Calculated properties

## Cu2P in Fm-3m
r2SCAN+rVV10 results
DOS within ~0.2 eV of E_F: 0.378 states/eV per atom
avg. Fermi velocity v_F: 7.997 10⁵ m/s
Drude ħω_p (rms average over x, y and z): 7.075 eV
direction-averaged ρλ: 8.186 10⁻¹⁶ Ω m²

## Tl2HgSnS4 in I-42m
HSE results
computed E_g (direct): 1.50 eV
computed band gap with SOC: 1.27 eV
computed lowest direct bandgap including spin-orbit interaction: 1.27 eV

## F3O5V3 in Cc
r2SCAN+U results
average electron effective mass: 3.10 m_0

## Se3TeZn4 in Cm
r²SCAN results
enthalpy of formation: -0.8 eV atom⁻¹

## N3Sc4Si in P63/mmc
r²SCAN results
Sc 3d PDOS at E_F (states/eV/Sc atom): 0.21
Si 3p PDOS at E_F (states/eV/Si atom): 0.17
N 2p PDOS at E_F (states/eV/N atom): 0.012

## PtZr in P4/nmm, (001) face
r²SCAN results
surface formation energy: 1.5 J/m2

## AlPd in P213
optB88-vdW results
computed band gap: 0.0 eV

## La5Ag4Sn in P4/mmm, +3.38% shear strain between [110] and [001]
HSE results
DOS within ~0.2 eV of E_F: 0.749 states/eV per atom